DFT results

According to r²SCAN + spin-orbit coupling, FeLa2LiO6 in R-3 has a magnetocrystalline anisotropy coefficient of 0.040 MJ/m³ and a magnetic anisotropy energy (MAE) of 0.028 meV per magnetic atom. At the r²SCAN with HSE06 band edges level, Dy on Sr's site in Sr7Zr(BO3)6 in R-3 (site 3a at 0 0 0) (remark: further charges may be stable) shows a zero-phonon line (ZPL) for hole capture at q = 0 of 4.43 eV, a Franck–Condon shift for hole capture at charge 0 of 1.24 eV, a mean phonon energy ħω for hole capture at q = 0 of 78 meV, a lower limit on the Huang–Rhys factor for hole capture by a center of charge 0 of 16.0, a crossing-point barrier for nonradiative multiphonon hole capture by the center in charge state 0 of 2.05 eV and an emission peak energy for radiative hole capture in charge state 0 of 3.19 eV. At the r²SCAN level, the 193Ir Mössbauer spectrum of TaFeIrPt in Pmmm shows an isomer shift at Ir nuclei with respect to a metallic Ir absorber of 0.57 mm/s. At the DD-RSH-CAM level, Cu on Ca's site in CaCuN in P42/mmc shows a (0/-) level relative to the valence band maximum of 0.90 eV and a (0/-) level's depth below the conduction band minimum of 0.99 eV. According to r²SCAN, CsTe2O6 in R-3m has a hull distance of 0.0 meV atom⁻¹, a crystal binding energy relative to isolated atoms of 3.76 eV per atom, a density of 5.66 g cm⁻³ and an energy of formation including the spin-orbit interaction of -1.273 eV per atom. According to r²SCAN+U, USc2MnO8 in Cmmm has a hull distance of 64 meV atom⁻¹ and a density of 5.94 g cm⁻³. At the r²SCAN level, AlSc3Li4Se8 in R-3m shows a closest Al–Se contact distance of 2.61 Å, a closest Sc–Se contact distance of 2.69 Å and a closest Li–Se contact distance of 2.75 Å. At the r²SCAN level, BiGa3Pt4Sr2 in P-4m2 shows an optical reflectivity R at 450 nm of 49 %, an optical reflectivity R at 550 nm of 63 %, an optical reflectivity R at 633 nm of 67 % and an optical reflectivity R at 650 nm of 66 %. According to r²SCAN, SnKSe3 in P-1 has an average high-frequency dielectric constant of 5.817 and a long-wavelength index of refraction (isotropic average) of 2.412. According to r²SCAN+rVV10 shifted to the HSE06 gap, NaLi2LaBr6 in R3 has a photon energy at which the direct absorption coefficient reaches 1 μm⁻¹ of 5.67 eV, a computed offset of the absorption onset above the band gap of 0.17 eV, a photon energy at which the direct absorption coefficient reaches 10 μm⁻¹ of 5.76 eV, an α_dir(589 nm) of 0.00 per μm and a photovoltaic efficiency limit of a 0.5 μm film from direct optical transitions of 0.0 %. At the r²SCAN level, ordered FeGa1.5Al2.5 in Pbcm shows a density of 5.07 g cm⁻³, an energy relative to the most stable decomposition products of 54 meV atom⁻¹, a crystal binding energy relative to isolated atoms of 3.69 eV per atom and a N(E_F) of 0.18 per eV per atom. At the r²SCAN level, Ir3LaGe2 in P6/mmm shows a shear modulus μ of 102 GPa, an elastic modulus (E) of 261 GPa, a Poisson's ratio of 0.28, a density of 13.5 g cm⁻³, a modulus of hydrostatic compression of 192 GPa and a universal anisotropic index of 0.11. According to r²SCAN, W2Hg2O7 in P2/c has a zz component of the W electric-field-gradient tensor in its principal axis system of 13.1 ×10²¹ V/m². At the r²SCAN level, Zn4NbZr5 in P4/mmm shows a bulk modulus B_0 of 113 GPa. At the r²SCAN level, EuBe3O4 in P-62c shows a heat of formation of -2.97 eV per atom. According to r²SCAN, AuHf3N in Pm-3m has a magnetic moment per atom of 0.00 μB/atom.